formula & symmetry & method & result \\
\hline
La6Ir3As & P21/m & r²SCAN & cell volume (Z = 2) 590.6 Å³ \\
HfRhAs & P-62m & r²SCAN & cell volume 146.6 Å³; number of atoms in the cell 9 \\
CaV$_{17}$B$_{36}$ & P6/mmm & r²SCAN & cell volume 428.8 Å³; number of atoms in the cell 54; volume per atom 7.940 Å³ \\
NbNiSi$_{2}$ & P4/nmm & r²SCAN & cell volume 109.8 Å³; number of atoms in the cell 8 \\
ordered Mg$_{0.75}$Zn$_{0.25}$SiO$_{3}$ & C2 & PBEsol & cell volume 562.7 Å³; number of atoms in the cell 40; volume per atom 14.07 Å³ \\
Sc$_{2}$PN & R-3m & MACE-MPA-0 (machine-learned potential) & cell volume (hexagonal axes, 12 atoms) 178.6 Å³ \\
Zr5NbC6 & C2/m & PET-OMat-S (machine-learned potential) & cell volume 305.7 Å³; number of atoms in the cell 24; volume per atom 12.74 Å³ \\
Rb$_{2}$HfO$_{2}$F$_{2}$ & I4/mmm & HSE06 & cell volume 246.4 Å³; number of atoms in the cell 14; volume per atom 17.60 Å³ \\